First-principles data

Formula & Symmetry & Functional & r2SCAN isobaric heat capacity at 300 K [J/(mol K)] & experimental value \\
\hline
niobium diboride (NbB$_2$) & R$\bar{3}$m & r2SCAN, quasi-harmonic to first order, at constant pressure & 48.9 & NbB2 (hexagonal, P6/mmm): heat capacity = 48 J/(mol K) \\
B2 Mg1 Ni3 & P6$_2$22 & r2SCAN, quasi-harmonic to first order, at constant pressure, with the electrons' part, if any & 122.4 & - \\
sodium lanthanum sulfide (NaLaS$_2$) & R$\bar{3}$m & r2SCAN, quasi-harmonic to first order, at constant pressure, with the electrons' part, if any & 96.8 & - \\
quaternary Heusler MnFeCoSi & - & r2SCAN, quasi-harmonic to first order, at constant pressure, with the electrons' part, if any & 90.0 & - \\
Sc3Be8P8 & P-3m1 & r2SCAN, quasi-harmonic to first order, at constant pressure, with the electrons' part, if any & 382 & - \\
2H-copper indium oxide (CuInO2) & - & r2SCAN, quasi-harmonic to first order, at constant pressure & 80.8 & - \\
In2 Y1 & Imma & r2SCAN, quasi-harmonic to first order, at constant pressure, with the electrons' part, if any & 75.9 & - \\
wurtzite beryllia (BeO) & P6$_3$mc & r2SCAN, quasi-harmonic to first order, at constant pressure & 25.6 & heat capacity = 25.76 J/(mol K) (300 K) \\
Fe4 La1 P12 & Im$\bar{3}$ & r2SCAN, quasi-harmonic to first order, at constant pressure, with the electrons' part, if any & 362 & - \\
Ir3 N1 Zr5 & P6$_3$/mcm & r2SCAN, quasi-harmonic to first order, at constant pressure, with the electrons' part, if any & 217.8 & - \\
Fe3PtN & Pm-3m & r2SCAN+rVV10, quasi-harmonic to first order, at constant pressure, with the electrons' part, if any & 113.5 & - \\
rubidium fluorosilicate (Rb$_2$SiF$_6$) & Fm$\bar{3}$m & r2SCAN+rVV10, quasi-harmonic to first order, at constant pressure, with the electrons' part, if any & 189.9 & - \\
Ca1 N2 Zr1 & R$\bar{3}$m & r2SCAN, quasi-harmonic to first order, at constant pressure, with the electrons' part, if any & 80.8 & - \\